Within DFT-r2SCAN, MgHgS2 in P3m1, trigonal is found to have a Hg 5d electron count per atom (filled states) of 10, a normalized first moment of the occupied Hg 5d projected density of states about the VBM of -6.18 eV, a S 3p electron count per atom (filled states) of 5.3 and a normalized first moment of the occupied S 3p projected density of states about the VBM of -2.28 eV.

Within DFT-r2SCAN, Pd8In2P in P4/mmm, tetragonal is found to have a P 3p electron count per atom (filled states) of 3.5 and a P 3p-band center vs. EF (occupied states) of -5.24 eV.

Within DFT-r2SCAN, Na2DyMoO4(PO4) in Ibca, orthorhombic is found to have an O 2p electron count per atom (filled states) of 4.9 and a normalized first moment of the occupied O 2p projected density of states about the VBM of -1.85 eV.

GaAl7 in Fm-3m, cubic was studied in DFT-r2SCAN, where its Ga 4s electron count per atom (filled states) equals 1.1, its Ga 4s-band center vs. EF (occupied states) equals -6.05 eV, its Ga 4p electron count per atom (filled states) equals 2.2, its Ga 4p-band center vs. EF (occupied states) equals -4.43 eV, its Al 3p electron count per atom (filled states) equals 2.0 and its Al 3p-band center vs. EF (occupied states) equals -4.65 eV.

Cs2AcPu3O12 in C2/m, monoclinic was studied in r2SCAN+U, where its Cs 5p electron count per atom (filled states) equals 5.9, its normalized first moment of the occupied Cs 5p projected density of states about the VBM equals -6.84 eV, its Ac 6d electron count per atom (filled states) equals 0.9, its normalized first moment of the occupied Ac 6d projected density of states about the VBM equals -3.27 eV, its Ac 5f electron count per atom (filled states) equals 0.4 and its normalized first moment of the occupied Ac 5f projected density of states about the VBM equals -2.48 eV.

Within DFT-r2SCAN, HgTiTeO6 in P-31c is found to have a Te 5p electron count per atom (filled states) of 1.2, a normalized first moment of the occupied Te 5p projected density of states about the VBM of -5.50 eV, an O 2p electron count per atom (filled states) of 5.0 and a normalized first moment of the occupied O 2p projected density of states about the VBM of -2.67 eV.

TiV14Cr in Cmmm was studied in DFT-r2SCAN, where its Ti 3d electron count per atom (filled states) equals 3.0, its Ti 3d-band center vs. EF (occupied states) equals -1.54 eV, its V 3d electron count per atom (filled states) equals 4.0, its V 3d-band center vs. EF (occupied states) equals -1.36 eV, its Cr 3d electron count per atom (filled states) equals 5.2 and its Cr 3d-band center vs. EF (occupied states) equals -1.71 eV.

Sc4Ag3Al in P4/mmm was studied in DFT-r2SCAN, where its Sc 3d electron count per atom (filled states) equals 1.9, its Sc 3d-band center vs. EF (occupied states) equals -1.81 eV, its Ag 4d electron count per atom (filled states) equals 9.7, its Ag 4d-band center vs. EF (occupied states) equals -5.41 eV, its Al 3p electron count per atom (filled states) equals 2.6 and its Al 3p-band center vs. EF (occupied states) equals -2.48 eV.

K3Tl4I8 in C2/m, monoclinic was studied in r2SCAN+rVV10, where its K 3p electron count per atom (filled states) equals 6.0, its K 3p-band center vs. EF (occupied states) equals -13.33 eV, its Tl 6s electron count per atom (filled states) equals 1.9, its Tl 6s-band center vs. EF (occupied states) equals -4.32 eV, its Tl 6p electron count per atom (filled states) equals 1.0 and its I 5p electron count per atom (filled states) equals 5.4.

Within r2SCAN+rVV10, KI4Br in P-1, triclinic is found to have a K 3p electron count per atom (filled states) of 6.0, a normalized first moment of the occupied K 3p projected density of states about the VBM of -13.04 eV, an I 5p electron count per atom (filled states) of 5.1, a normalized first moment of the occupied I 5p projected density of states about the VBM of -1.64 eV, a Br 4p electron count per atom (filled states) of 5.4 and a normalized first moment of the occupied Br 4p projected density of states about the VBM of -1.87 eV.

Within DFT-r2SCAN, MgIrGa in I212121, orthorhombic is found to have an Ir 5d electron count per atom (filled states) of 8.3, an Ir 5d-band center vs. EF (occupied states) of -2.77 eV, a Ga 4s electron count per atom (filled states) of 1.2, a Ga 4s-band center vs. EF (occupied states) of -7.62 eV, a Ga 4p electron count per atom (filled states) of 2.6 and a Ga 4p-band center vs. EF (occupied states) of -4.20 eV.

Within DFT-r2SCAN, Y2AgCuO4 in P-6m2, hexagonal is found to have an O 2p electron count per atom (filled states) of 5.0 and a normalized first moment of the occupied O 2p projected density of states about the VBM of -3.46 eV.

RuIr5 in P4/mmm, tetragonal was studied in DFT-r2SCAN, where its Ru 4d electron count per atom (filled states) equals 7.1, its Ru 4d-band center vs. EF (occupied states) equals -3.34 eV, its Ir 5d electron count per atom (filled states) equals 7.8 and its Ir 5d-band center vs. EF (occupied states) equals -3.97 eV.

Within r2SCAN+rVV10, RbTiSe2S in P-1, triclinic is found to have a Rb 4p electron count per atom (filled states) of 6.0, a normalized first moment of the occupied Rb 4p projected density of states about the VBM of -10.77 eV, a Ti 3d electron count per atom (filled states) of 2.6, a normalized first moment of the occupied Ti 3d projected density of states about the VBM of -2.55 eV, a Se 4p electron count per atom (filled states) of 4.6 and a normalized first moment of the occupied Se 4p projected density of states about the VBM of -2.27 eV.

Within r2SCAN+rVV10, Hg5Sb2Br5 in P-1, triclinic is found to have a Br 4p electron count per atom (filled states) of 5.5 and a Br 4p-band center vs. EF (occupied states) of -2.96 eV.

Within DFT-r2SCAN, La2Cu2Au in C2/m, monoclinic is found to have an Au 5d electron count per atom (filled states) of 9.5 and an Au 5d-band center vs. EF (occupied states) of -5.33 eV.

Within DFT-r2SCAN, Zn7In6 in R-3m, rhombohedral is found to have a Zn 3d electron count per atom (filled states) of 10, a Zn 3d-band center vs. EF (occupied states) of -7.94 eV, an In 5s electron count per atom (filled states) of 1.4, an In 5s-band center vs. EF (occupied states) of -5.05 eV, an In 5p electron count per atom (filled states) of 2.3 and an In 5p-band center vs. EF (occupied states) of -3.55 eV.

Within r2SCAN+rVV10, C10H15CaNO9P2 in P-1 is found to have a C 2p electron count per atom (filled states) of 2.8, a normalized first moment of the occupied C 2p projected density of states about the VBM of -4.33 eV, a P 3p electron count per atom (filled states) of 1.3, a normalized first moment of the occupied P 3p projected density of states about the VBM of -4.73 eV, an O 2p electron count per atom (filled states) of 5.0 and a normalized first moment of the occupied O 2p projected density of states about the VBM of -2.59 eV.

Sc3Ag4Al2 in C2/m, monoclinic was studied in DFT-r2SCAN, where its Sc 3d electron count per atom (filled states) equals 1.8, its Sc 3d-band center vs. EF (occupied states) equals -1.78 eV, its Ag 4d electron count per atom (filled states) equals 9.7, its Ag 4d-band center vs. EF (occupied states) equals -5.37 eV, its Al 3p electron count per atom (filled states) equals 2.8 and its Al 3p-band center vs. EF (occupied states) equals -2.53 eV.

Ni2PdSi2 in C2/m was studied in DFT-r2SCAN, where its Ni 3d electron count per atom (filled states) equals 8.9, its Ni 3d-band center vs. EF (occupied states) equals -2.57 eV, its Pd 4d electron count per atom (filled states) equals 9.3, its Pd 4d-band center vs. EF (occupied states) equals -3.98 eV, its Si 3p electron count per atom (filled states) equals 2.9 and its Si 3p-band center vs. EF (occupied states) equals -4.95 eV.

NdPdAs in P63/mmc, hexagonal was studied in DFT-r2SCAN, where its Nd 5d electron count per atom (filled states) equals 2.0, its Nd 5d-band center vs. EF (occupied states) equals -3.20 eV, its Pd 4d electron count per atom (filled states) equals 9.3, its Pd 4d-band center vs. EF (occupied states) equals -3.69 eV, its As 4s electron count per atom (filled states) equals 1.5 and its As 4s-band center vs. EF (occupied states) equals -11.75 eV.

LaFe2Al3 in Cmcm was studied in DFT-r2SCAN, where its Al 3p electron count per atom (filled states) equals 2.3 and its Al 3p-band center vs. EF (occupied states) equals -2.88 eV.

Within DFT-r2SCAN, Ba2Au4Zn3In in P-4m2 is found to have a Ba 5p electron count per atom (filled states) of 6.0, a Ba 5p-band center vs. EF (occupied states) of -13.77 eV, an Au 5d electron count per atom (filled states) of 9.8, an Au 5d-band center vs. EF (occupied states) of -4.69 eV, a Zn 3d electron count per atom (filled states) of 10 and a Zn 3d-band center vs. EF (occupied states) of -7.45 eV.

Within DFT-r2SCAN, Ca2CrAl3 in P63/mmc, hexagonal is found to have a Cr 3d electron count per atom (filled states) of 5.0, a Cr 3d-band center vs. EF (occupied states) of -1.97 eV, an Al 3p electron count per atom (filled states) of 2.7 and an Al 3p-band center vs. EF (occupied states) of -2.36 eV.